Computed values

With r2SCAN + SOC, we obtain for free holes in M′-SmTaO₄ a Seebeck coefficient at 600 K (doping 1e+18 per cm³) of 717 μV/K, a Seebeck coefficient at 600 K (doping 1e+19 per cm³) of 520 μV/K, a Seebeck coefficient at 600 K (doping 1e+20 per cm³) of 326 μV/K and a Seebeck coefficient at 600 K (doping 1e+21 per cm³) of 161 μV/K.

With r2SCAN, we obtain for orthorhombic TaFe₂B₄ (Immm, No. 71) an elastic constant (C11) of 572 GPa, an elastic constant (C12) of 138 GPa, an elastic constant (C13) of 98.2 GPa, an elastic constant (C22) of 448 GPa, an elastic constant (C23) of 132 GPa and an elastic constant (C33) of 520 GPa.

With PBEsol, we obtain for Sn substituting for Al in Al2CS (P-4m2) (1 in 16) (remark: doubtful) a substitution energy of 1.96 eV.

Calculations on La3S4 (I-43d) with revPBE yield an isotropic shear modulus of 20.2 GPa, an isotropic Young's modulus of 55.0 GPa, an isotropic Poisson's ratio of 0.362, an elastic constant C11 of 88.3 GPa, an elastic constant C12 of 55.5 GPa and an elastic constant C13 of 55.5 GPa.

Calculations on orthorhombic YIn₂AlN₄ (Cmmm, No. 65) with PBEsol yield a lowest optical phonon at the zone centre (negative if imaginary) of 94.61 cm⁻¹.

Calculations on monoclinic Gd₄BC₂Br₃ (P2₁/m, No. 11) with HSE06 yield a computed band gap of 0.00 eV.

Calculations on orthorhombic FePtNi₃ (Cmcm, No. 63) with PBEsol yield a volume of 11.6 Å³ per atom.

With r2SCAN+rVV10 with HSE06 band edges, we obtain for a Nb-for-Te substitution in monoclinic PtTeSe₄ (C2/m, No. 12) (at the allowed chemical potentials that minimize its formation energy) a formation energy with Fermi level in mid gap of 0.87 eV.

With r2SCAN, we obtain for C in an interstitial position in rhombohedral IrO₃ (R3̄c, No. 167) a volume that one added C atom takes up of 21.8 Å³ and a change of the cell's net moment with one C atom added of 1.41 μB.

With r2SCAN shifted to the HSE06 gap, we obtain for cubic Fr₂TlGdF₆ (Fm3̄m, No. 225) a refractive index at long wavelengths of 1.61, an electronic permittivity of 2.59, a refractive index at 589 nm of 1.63, a Abbe number of 50, an onset of direct absorption at 1 per μm of 6.32 eV and a computed onset above band gap of 0.53 eV.

With r2SCAN, we obtain for tetragonal SrCu₂O₂ (I4₁/amd, No. 141) a rms displacement at 298 K (Sr, c) of 0.082 Å, a rms displacement at 298 K (Sr, perpendicular to c) of 0.103 Å, a rms displacement at 298 K (Cu, c) of 0.129 Å, a rms displacement at 298 K (Cu, perpendicular to c) of 0.110 Å, a rms displacement at 298 K (O, c) of 0.091 Å and a rms displacement at 298 K (O, perpendicular to c) of 0.123 Å.

With r2SCAN, we obtain for MgNi4Au (F-43m) a colour CIELAB (L*) of 81, a colour CIELAB (a*) of 2, a colour CIELAB (b*) of 3 and a colour CIELAB (C*) of 4.